formula & symmetry & case & functional & remark & result \\
\hline
rhombohedral Cr$_{2}$RuC & R3m & - & r2SCAN & - & field gradient Vzz (Ru) -3.36 ×10²¹ V/m²; field gradient's asymmetry (Ru) 0.08; quadrupole coupling size (Ru) 37.4 MHz; highest NQR line (Ru) 11.2 MHz; field gradient Vzz (C) 0.44 ×10²¹ V/m²; field gradient's asymmetry (C) 0.23 \\
monoclinic Rb$_{2}$VBr$_{4}$I$_{2}$ & C2/m & - & HSE06 & doubtful: the cell isn't fully relaxed & formation energy -1.4 eV per atom \\
rhombohedral Na$_{3}$EuBr$_{6}$ & R3 & - & r2SCAN+rVV10 shifted to the HSE06 gap & - & refractive index at long wavelengths 1.90; electronic permittivity 3.61; refractive index at 589 nm 1.58; birefringence at long wavelengths 0.041; birefringence at 589 nm 0.468; onset of direct absorption at 1 per μm 1.56 eV \\
cubic Hf$_{5}$SnN$_{8}$ & F-43m & - & rev-vdW-DF2 & - & volume 13 Å³ per atom \\
cubic LiScPdSn & F-43m & - & r2SCAN & - & bulk modulus 100 GPa \\
Li2BaSrGa2N4 & P21/c & - & r2SCAN+U, at the ground state's structure & - & estimated depth of Ce³⁺'s 5d level below the conduction band 0.02 eV \\
orthorhombic SrCaSi & Pnma & V$_\text{Ca}$ defect, under the most favorable growth conditions for the defect & r2SCAN with HSE06 band edges & further charges may be stable & formation energy with Fermi level in mid gap 1.83 eV \\
BiAl3O6 & P-31m & - & r2SCAN+rVV10 & - & density 5.58 g/cm³; energy above competing phases 162 meV/atom; cohesive energy 5.80 eV/atom \\